1. monoclinic Sc6CSe3S2 in C2/m: r2SCAN meta-GGA free-carrier plasma energy without interband screening 3.53 eV, minimum unscreened ħω_p over polarizations 2.78 eV, lowest plasmon energy 19.05 eV, solar absorptance at zero transmittance 59 %, daylight transmittance of a 10 nm film 66 %, hyperbolic bandwidth 0.29 eV
2. orthorhombic magnesium gold germanide (Mg2AuGe) in Pmmn: r2SCAN meta-GGA free-carrier plasma energy without interband screening 6.77 eV, minimum unscreened ħω_p over polarizations 5.46 eV, lowest plasmon energy 13.29 eV, plasmonic quality factor −ε1/ε2 at 633 nm 1.4, solar absorptance at zero transmittance 20 %, daylight transmittance of a 10 nm film 22 %
3. rhombohedral SrRhCu2 intermetallic in R-3m: r2SCAN meta-GGA free-carrier plasma energy without interband screening 4.37 eV, minimum unscreened ħω_p over polarizations 2.88 eV, lowest plasmon energy 6.76 eV, plasmonic quality factor −ε1/ε2 at 633 nm 0.00, solar absorptance at zero transmittance 47 %, daylight transmittance of a 10 nm film 29 %
4. C14 VBe2 in P63/mmc: r2SCAN meta-GGA free-carrier plasma energy without interband screening 2.88 eV, minimum unscreened ħω_p over polarizations 2.81 eV, lowest plasmon energy 20.54 eV, plasmonic quality factor −ε1/ε2 at 633 nm 0.09, solar absorptance at zero transmittance 39 %, daylight transmittance of a 10 nm film 18 %
5. cubic magnesium zinc silicide (MgZnSi) in F-43m: r2SCAN meta-GGA free-carrier plasma energy without interband screening 1.67 eV, lowest plasmon energy 14.19 eV, solar absorptance at zero transmittance 52 %, daylight transmittance of a 10 nm film 14 %, mean ε2 over 800–2500 nm (interband only, no Drude term) 0.66
6. orthorhombic CeRu2Al10 intermetallic in Cmcm: r2SCAN meta-GGA free-carrier plasma energy without interband screening 1.31 eV, minimum unscreened ħω_p over polarizations 1.23 eV, lowest plasmon energy 16.67 eV, solar absorptance at zero transmittance 43 %, daylight transmittance of a 10 nm film 15 %, hyperbolic bandwidth 0.00 eV
7. orthorhombic HfCu2Zn2 intermetallic in Pmmn: r2SCAN meta-GGA free-carrier plasma energy without interband screening 5.14 eV, minimum unscreened ħω_p over polarizations 3.68 eV, lowest plasmon energy 14.28 eV, plasmonic quality factor −ε1/ε2 at 633 nm 0.62, solar absorptance at zero transmittance 37 %, daylight transmittance of a 10 nm film 37 %
8. rhombohedral BaSr3Pt8 intermetallic in R3m: r2SCAN meta-GGA free-carrier plasma energy without interband screening 3.95 eV, lowest plasmon energy 23.38 eV, plasmonic quality factor −ε1/ε2 at 633 nm 0.30, solar absorptance at zero transmittance 42 %, daylight transmittance of a 10 nm film 24 %, hyperbolic bandwidth 0.00 eV